Q: What does r2SCAN and HSE06 give for Zr2Gd2O7 in C2/m, monoclinic?
A: The electronic permittivity is 3.42, the ionic permittivity is 7.37, the refractive index is 1.85, the birefringence is 0.059, the reflectance below the gap is 0.089 and the electronic polarisability is 19.7 Å³ per formula unit.

Q: What does DFT (r2SCAN) give for a substitutional F impurity at the S site (F_{S}) (site 1 of 4) in InBi3S6 in Cmc21, orthorhombic (1/24 substitution)?
A: The lattice constant a is 11.06 Å, the lattice constant b is 13.84 Å, the lattice constant c is 6.700 Å, the mean distance from the doped site to its nearest neighbour is 2.041 Å and the change in volume per atom is 0.039 %.

Q: What does r2SCAN+rVV10 give for cubic Cu(100)/tetragonal Ag2ZnSnS4(001)?
A: The shortest distance across is 2.24 Å and the interface dipole is 0.0519 eV.

Task: estimate the the Bethe-Salpeter equation (on r2SCAN's bands) result for LiSi2N3 in Cmc21, orthorhombic.
Answer: binding energy of the lowest singlet exciton by the Bethe-Salpeter equation 0.759 eV, height of the lowest singlet exciton above the lowest triplet 233.1 meV, best-polarised oscillator strength of the first bright exciton 0.7 per nm³ and total oscillator strength of the first bright exciton 0.23 per nm³

Task: estimate the DFT (r2SCAN) result for Pu2H3Se in P63/mmc, hexagonal.
Answer: volume 15.0 Å³ per atom

Q: What does hybrid DFT (HSE06) give for PaCeC2 in R-3m, rhombohedral?
A: The calculated band gap is 0.00 eV.

Q: What does r2SCAN+U give for V3NbMn2O12 in P1, triclinic?
A: The largest spin moment within a sphere is 4.13 μB.

Q: What does DFT (LDA) give for TiMoSe3Te in Cm, monoclinic?
A: The density of states within about 0.2 eV of the Fermi level is 0.701 states/eV per atom.

Q: What does r2SCAN+U+rVV10 shifted to the HSE06 gap give for MnCs2Br5 in P4/mmm, tetragonal?
A: The refractive index at long wavelengths is 1.93, the electronic permittivity is 3.74, the refractive index at 589 nm is 2.06, the birefringence at long wavelengths is 0.251, the birefringence at 589 nm is 0.434 and the onset of direct absorption at 1 per μm is 1.54 eV.

Q: What does HSE06 with spin–orbit coupling give for InGaAs (In content 56.25%)/InAlAs (In content 25%), (001) orientation, at the in-plane lattice constant of In0.375Al0.625As?
A: The electron barrier from the first layer into the second is 0.793 eV, the hole barrier from the first layer into the second is 0.433 eV, the calculated first layer's gap is 0.625 eV and the calculated second layer's gap is 1.85 eV.

Task: estimate the r2SCAN+U result for MgNiSi2O6 in C2/c.
Answer: distance to the next valence band of its spin 0.00 eV

Task: estimate the r2SCAN with HSE06 band edges result for an O monovacancy (V_{O}) in H-LaBO3 (at (0.83, 0.25, 0.88) on a 2e lattice site).
Answer: emission width at 300 K (hole capture at charge 0) 0.84 eV

Task: estimate the DFT (r2SCAN) result for the (10-11) facet of CrAuS2 in R-3m, rhombohedral (outermost layer a half layer of Cr, subsurface S, from the bulk band edges).
Answer: surface electron affinity 3.39 eV

Task: estimate the DFT (r2SCAN) result for Al2Y6C in Fm-3m, cubic (remark: metallic, and in good metals electrons carry most of the heat).
Answer: electronic thermal conductivity by Wiedemann Franz at 300 K 9.2 W/(m K), bulk over shear modulus 1.35, longitudinal sound speed 5.29 km/s, transverse sound speed 3.23 km/s, mean sound speed 3.57 km/s, Debye temperature 361 K and minimum lattice thermal conductivity 0.76 W/(m K)

Task: estimate the DFT (r2SCAN) result for Pt2PdZnO6 in Cmmm, orthorhombic (T = 600 K).
Answer: frequency below which heat is carried in 100 nm grains (50%) 116 cm-1 and frequency below which heat is carried in 100 nm grains (90%) 409 cm-1

Q: What does hybrid DFT (HSE06) give for Al6Cu2YLa in Amm2, orthorhombic (lattice fixed to that of LaYCu2In6)?
A: The calculated band gap is 0.00 eV.

Task: estimate the DFT (r2SCAN) result for MoMnFeAl in P4mm.
Answer: lattice constant a 2.933 Å, lattice constant c 5.777 Å, density 7.808 g/cm³, mean distance to the nearest neighbour 2.503 Å, shortest distance from Al to its first shell of neighbours 2.525 Å and longest distance from Al to its first shell of neighbours 2.933 Å

Task: estimate the DFT (r2SCAN) result for ErPtSi in Pnma.
Answer: states at the Fermi level per eV per atom of its element (Er 5d) 0.46, states at the Fermi level per eV per atom of its element (Pt 5d) 0.22 and states at the Fermi level per eV per atom of its element (Si 3p) 0.35

Task: estimate the OFR2 result for Al5Ni4Cu in P4/mmm, tetragonal.
Answer: density of states within about 0.2 eV of the Fermi level 0.382 states/eV per atom

Task: estimate the r2SCAN+rVV10 shifted to the HSE06 gap result for CH4FrN3 in Pnma, orthorhombic.
Answer: refractive index at long wavelengths 1.78, electronic permittivity 3.17, refractive index at 589 nm 1.81, birefringence at long wavelengths 0.126, birefringence at 589 nm 0.142 and Abbe number 39

Task: estimate the DFT (r2SCAN) result for BiPd4Ba2As3 in P-4m2, tetragonal.
Answer: field gradient Vzz (Ba) 2.25 ×10²¹ V/m², field gradient's asymmetry (Ba) 0.21, quadrupole coupling size (Ba) 12.8 MHz, highest NQR line (Ba) 6.47 MHz, field gradient Vzz (Bi) -63.9 ×10²¹ V/m² and field gradient's asymmetry (Bi) 0.00

Task: estimate the DFT (r2SCAN) result for Ga2Co5Fe in P4/mmm, tetragonal.
Answer: net moment 1.35 μB per atom

Q: What does TPSSh give for Rb4KNaLi2Te4 in I-42m (on the lattice of Rb4NaAgLi2Te4)?
A: The calculated smallest direct gap is 3.194 eV.

Q: What does DFT (r2SCAN) give for VAg2BaS4 in I222, orthorhombic?
A: The energy of formation is -1.07 eV per atom.